Computed values

Q: What does r²SCAN give for the (0 2 1) surface of Al3Sc5 [C2/m]?
A: The surface energy γ is 1.39 J/m².

Task: estimate the r2SCAN with HSE06 band edges result for Si3N4/GaAs (100) (remark: not checked against measurements).
Answer: valence band offset (GaAs relative to Si3N4) 0.71 eV and IPE threshold 3.06 eV

Task: estimate the PBE0 result for a complex of a substitutional Cu impurity at the Zn site and a substitutional In impurity at the Zn site (Cu_Zn–In_Zn) in ZnO.
Answer: (+/0) charge transition level above the VBM 2.66 eV

Q: What does r2SCAN shifted to the HSE06 gap give for Ba3PaPu2O9 [C2/m]?
A: The refractive index extrapolated to infinite wavelength is 2.62, the ion-clamped dielectric constant is 6.88, the real part of the complex refractive index at 589 nm is 2.36, the optical birefringence (λ → ∞) is 1.279, the birefringence at 589 nm is 0.508 and the direct absorption edge (α = 1 μm⁻¹) is 0.92 eV.